Computed values

| compound | symmetry | method | result |
|---|---|---|---|
| Ag1 Rh2 Sn1 | Fm3̄m | rev-vdW-DF2 | volume of the conventional unit cell (Z = 4) 263.2 Å³ |
| C3 Nb2 Ta4 | P31m | AM05 | unit cell volume (9 atoms) 122.6 Å³ |
| L12 Mg₃Sn | - | PBEsol | unit-cell volume 92.87 Å³; number of formula units Z 1; volume per atom 23.22 Å³ |
| Ga2 In1 Pd2 | P3̄m1 | r²SCAN | unit cell volume 88.85 Å³; number of formula units Z 1; volume per atom 17.77 Å³ |
| Ga6 Nb1 Ti1 | P4/mmm | HSE06 | volume of the conventional unit cell (Z = 1) 124.9 Å³ |
| CuPbSiP3 | Cm | PET-OMat-S (machine-learned potential) | unit cell volume (24 atoms) 510.2 Å³ |
| CsCl-type RhIn | Pm-3m | r2SCAN+rVV10 | unit cell volume 32.79 Å³; number of formula units Z 1; volume per atom 16.40 Å³ |
| Nb2Cr3Mo | R-3m | OFR2 | cell volume (hexagonal axes, Z = 3) 258.3 Å³ |